{"formula": "MgRhCu2", "sg": "P4/mmm", "xc": "DFT (PBEsol)", "lowest optical phonon at the zone centre (negative if imaginary) [cm⁻¹]": 168.0, "resistivity from phonons at 300 K (in the basal plane) [μΩ cm]": 7.199, "resistivity from phonons at 300 K (along c) [μΩ cm]": 8.794, "electron-phonon coupling constant λ": 0.192, "electrons' mean free path at 300 K [nm]": 13.29}
{"formula": "Ba1 Nb4 O12 Sr1", "sg": "P2/m", "xc": "PBE0-1/3", "remark": "doubtful: the cell and its end members may not have kept one structure", "energy of mixing from BaNb2O6 and SrNb2O6 in the Pbam structure [meV/atom]": 3.964}
{"formula": "Ba1 S3 Zr1", "sg": "Cc", "xc": "r2SCAN+rVV10", "energy above hull [meV/atom]": 66, "cohesive energy [eV/atom]": 5.58, "density [g/cm³]": 4.22}
{"formula": "Hf1 La2 N2 Te2", "sg": "I4/mmm", "xc": "DFT (r2SCAN)", "electron Frohlich coupling": 1.36, "electron polaron binding [meV]": 47, "electron polaron mass [m_e]": 0.54, "hole Frohlich coupling": 1.23, "hole polaron binding [meV]": 46, "hole polaron mass [m_e]": 0.57}
{"formula": "N3 Nb1 Th1", "sg": "Cmcm", "xc": "DFT (r2SCAN)", "elastic constant (C11) [GPa]": 314, "elastic constant (C12) [GPa]": 144, "elastic constant (C13) [GPa]": 153, "elastic constant (C22) [GPa]": 262, "elastic constant (C23) [GPa]": 69.4, "elastic constant (C33) [GPa]": 298}
{"formula": "Ni1 Sn2 Y3", "sg": "Pnma", "xc": "DFT (r2SCAN)", "energy above hull [meV/atom]": 5, "cohesive energy [eV/atom]": 4.69, "density [g/cm³]": 6.11, "formation energy with spin-orbit coupling [eV/atom]": -0.772}
{"formula": "Au4 Ba1 Mg1 Zn2", "sg": "R-3m", "xc": "DFT (r2SCAN)", "reflectance (450 nm) [%]": 65, "reflectance (550 nm) [%]": 66, "reflectance (633 nm) [%]": 77, "reflectance (650 nm) [%]": 77}
{"formula": "C5 Pb1 Si4", "sg": "Imm2", "xc": "DFT (PBEsol)", "hole mass (harmonic mean over directions) [m_e]": 0.637, "shear modulus (Hill average) [GPa]": 149.4, "Young's modulus (Hill average) [GPa]": 356.1, "Poisson's ratio (Hill average)": 0.192, "longitudinal speed of sound in a polycrystal [km/s]": 8.477}
{"formula": "Cs1 F4 Mg1 Rb1", "sg": "I4mm", "xc": "hybrid DFT (HSE06)", "calculated least direct gap [eV]": 8.47, "calculated band gap with spin-orbit coupling [eV]": 8.18}
{"formula": "HAsTeO5", "sg": "P21/c", "xc": "r2SCAN+rVV10", "remark": "without LO-TO splitting", "highest zone-center phonon [cm-1]": 2846}
{"formula": "As1 O4 Y1", "sg": "P2_1/c", "xc": "r2SCAN shifted to the HSE06 gap", "refractive index at long wavelengths": 1.84, "electronic permittivity": 3.40, "refractive index at 589 nm": 1.87, "birefringence at long wavelengths": 0.063, "birefringence at 589 nm": 0.067, "Abbe number": 54}
{"formula": "Al5P2As3", "sg": "I-4m2", "case": "at 3 GPa", "xc": "DD-r2SCANH", "calculated smallest direct gap [eV]": 2.463}
{"formula": "K1 O18 Ru3 Sr5 Ta2", "sg": "R3", "xc": "DFT (r2SCAN)", "density [g/cm³]": 6.42, "cohesive energy [eV/atom]": 5.79}
{"formula": "C2 In1 Sn1 Ta4", "sg": "P-6m2", "xc": "DFT (r2SCAN)", "width of hyperbolic range [eV]": 0.00, "mean interband ε2 from 800 to 2500 nm": 37}
{"formula": "N4 S1 Sr8", "sg": "F-43m", "xc": "r2SCAN+rVV10", "mean phonon frequency (Sr) [cm-1]": 122, "mean phonon frequency (N) [cm-1]": 300, "mean phonon frequency (S) [cm-1]": 201}
{"formula": "Ce1 Cu2 Lu1 O2 S2", "sg": "P4mm", "xc": "DFT (r2SCAN)", "magnetic moment [μB/atom]": 0.0}